DFT results

r²SCAN predicts that orthorhombic Nb3N5 [Cmcm, #63] has a volume of 12.8 Å³/atom.
r²SCAN predicts that monoclinic AgIn(SeO4)2 [C2/m, #12] (at 300 K) has a lattice thermal conductivity within one 100 nm grain (a) of 0.85 W/(m K), a lattice thermal conductivity within one 100 nm grain (b) of 1.5 W/(m K) and a lattice thermal conductivity within one 100 nm grain (c) of 0.74 W/(m K).
PBE0 predicts that a C atom occupying an Al lattice site adjacent to a La atom occupying an Al lattice site in α-Al2O3 [R-3c, #167] has a binding energy (positive if they attract) (C_Al(+1) + La_Al(+1) → C_Al–La_Al(+2)) of 1.08 eV, a binding energy (positive if they attract) (C_Al(+1) + La_Al(0) → C_Al–La_Al(+1)) of 0.74 eV, a binding energy (positive if they attract) (C_Al(0) + La_Al(0) → C_Al–La_Al(0)) of 0.98 eV and a binding energy (positive if they attract) (C_Al(-1) + La_Al(0) → C_Al–La_Al(-1)) of 0.89 eV.
r²SCAN gives orthorhombic DyAlO3 (remark: 4f levels left out) a gap slope with pressure of 5.6 meV/GPa, a calculated gap slope with log volume of -1.19 eV, a calculated least direct gap slope with log volume of -0.90 eV and a hydrostatic bulk modulus of 212 GPa.